First-principles data

Calculations on TFE in P21/c, no. 14 (at p = 6 GPa) with GW (G0W0 from r²SCAN) yield a theoretical lowest direct band-gap energy E_dir of 9.314 eV. Calculations on BaSrTe2 in R-3m, no. 166 with r²SCAN+D3(BJ) yield a theoretical lowest direct band-gap energy E_dir of 2.541 eV. Calculations on YInAl2N4 in I-4, no. 82 (+4.5% biaxial strain parallel to (001)) with DFT-r2SCAN yield a theoretical lowest direct band-gap energy E_dir of 2.213 eV. Calculations on As2O2Se in I4/mmm, no. 139 with DFT-HSE06 (remark: doubtful) yield a theoretical lowest direct band-gap energy E_dir of 1.273 eV. With DFT-HSE06, we obtain for Pb2Zn2S3Te in P3m1 a theoretical lowest direct band-gap energy E_dir of 1.571 eV and a directional harmonic mean hole mass ⟨1/mh*⟩⁻¹ of 0.339 m0. Calculations on C7H7ClO4 in P-1, no. 2 (at p = 2 GPa) with PBEsol+D3(BJ) yield a theoretical lowest direct band-gap energy E_dir of 2.616 eV. With DD-RSH-CAM+SOC, we obtain for Cs2AuF in R-3m a theoretical lowest direct band-gap energy E_dir of 4.070 eV. Calculations on YScIn2N4 in P2/m, no. 10 ((001) plane strained biaxially by +2.4%, remaining dimensions unchanged) with DFT-HSE06 yield a theoretical lowest direct band-gap energy E_dir of 2.708 eV. Calculations on In2Al3PAs4 in I-4m2 (at 6 GPa) with CAM-B3LYP yield a theoretical lowest direct band-gap energy E_dir of 4.642 eV. Calculations on Cs2TlAlCl6 in Fm-3m, no. 225 with GLLB-SC yield a theoretical lowest direct band-gap energy E_dir of 6.698 eV. Calculations on RbLiBr2 in Immm, no. 71 (under uniaxial strain of +1.5% in the [100] direction) with WC yield a theoretical lowest direct band-gap energy E_dir of 4.118 eV. With WC, we obtain for Y3ScO6 in R-3 a theoretical lowest direct band-gap energy E_dir of 4.526 eV. With AM05, we obtain for ZnTa2O6 in P42/mnm (-1.5% uniaxial strain along [001]) a theoretical lowest direct band-gap energy E_dir of 2.949 eV. When unstrained ZnTa2O6 (Pbcn) is measured, the band gap is 4.36 eV. With r²SCAN+rVV10, we obtain for Ca4SnSiO8 in Cmmm, no. 65 (at the lattice parameters of Ca4SiGeO8) a theoretical lowest direct band-gap energy E_dir of 4.812 eV. Calculations on HfZr2TiO8 in P-42m, no. 111 (-0.5% biaxial strain parallel to (100)) with optB86b-vdW yield a theoretical lowest direct band-gap energy E_dir of 3.448 eV. Calculations on SrBiO2Br in P21/m with HSE12 yield a theoretical lowest direct band-gap energy E_dir of 5.328 eV. With DFT-HSE06, we obtain for Cd2Zn3O5 in Cm, no. 8 (+2.4% [100] uniaxial strain, lateral dimensions fixed) a theoretical lowest direct band-gap energy E_dir of 1.599 eV, an elastic strain energy of 4.993 meV per atom and an axial stress under uniaxial loading (tensile positive) of 4.915 GPa. Experiment gives Cd0.4Zn0.6O (alloy, wurtzite, P63mc) an optical gap of 2.95 eV (direct, electrodeposited polycrystalline film, optical transmission). Calculations on Mo2O2ICl7 in P1, no. 1 (at p = 0.5 GPa) with DFT (LDA) yield a theoretical lowest direct band-gap energy E_dir of 0.612 eV. With r²SCAN+rVV10, we obtain for the (110) surface of CaY2Se4 in Imma (8.7 Å film) a theoretical lowest direct band-gap energy E_dir of 1.997 eV. Calculations on a (100) thin film of Ba2CdB2O6 (ca. 8 Å thick, outermost barium exchanged for lead) with HSE12s yield a theoretical lowest direct band-gap energy E_dir of 4.485 eV. With DFT-HSE06, we obtain for Li2PbGeCl6 in R3, no. 146 a theoretical lowest direct band-gap energy E_dir of 4.883 eV. With DFT-PBEsol, we obtain for Ba5As2OTe in P4/mmm, no. 123 (at the lattice parameters of Ba5Sb2OTe) a theoretical lowest direct band-gap energy E_dir of 0.529 eV. Calculations on CsMg4As3 in P4/mmm, no. 123 with PBEsol+D3(BJ) yield a theoretical lowest direct band-gap energy E_dir of 0.988 eV. Calculations on TiPt2S5Se in Cm, no. 8 (under uniaxial strain of +1.5% in the [100] direction) with PBE0 yield a theoretical lowest direct band-gap energy E_dir of 2.137 eV. Calculations on Rb2LiScH6 in Fm-3m, no. 225 with HSE12 yield a theoretical lowest direct band-gap energy E_dir of 4.868 eV. Calculations on Ga5Al3Sb8 in P3m1, no. 156 with DSH yield a theoretical lowest direct band-gap energy E_dir of 1.018 eV. Calculations on cubic K2SnCl6 in Fm-3m (+1% biaxial strain in the (001) plane) with DFT-r2SCAN yield a theoretical lowest direct band-gap energy E_dir of 2.973 eV. With r²SCANh, we obtain for In3Ga2AlP6 in C222, no. 21 (at the lattice parameters of In3Ga2AlAs6) a theoretical lowest direct band-gap energy E_dir of 1.405 eV. With DFT-PBEsol, we obtain for MgCd2S2Te in P3m1, no. 156 (+4.5% biaxial strain parallel to (0001)) a theoretical lowest direct band-gap energy E_dir of 0.364 eV. Calculations on BeCd2ZnSe4 in R3m with DFT-HSE06 yield a theoretical lowest direct band-gap energy E_dir of 1.926 eV. Calculations on Sc2SiGeSe6 in R3, no. 146 with LDA (VWN) yield a theoretical lowest direct band-gap energy E_dir of 1.231 eV. With DFT-HSE06, we obtain for SiSe3 in P21/m, no. 11 (remark: doubtful) a theoretical lowest direct band-gap energy E_dir of 0.995 eV.